Simulation summary

formula; symmetry; theory; result
Lu2Mn2O5; Pbam; PBE+U; volume of the conventional unit cell (18 atoms) 239.6 Å³
cubic perovskite CsCaBr3; Pm-3m, No. 221; PET-OMat-S+D3(BJ) (machine-learned potential); volume of the unit cell (Z = 1) 184.0 Å³
Cs4CuAu2Ag; Pmm2; MACE-MPA-0 (machine-learned potential); volume of the unit cell (Z = 1) 346.6 Å³
Sr2Pd4In3Sb; P-4m2, No. 115; DFT-r2SCAN; "cell volume 235.3 Å³; number of atoms in the cell 10"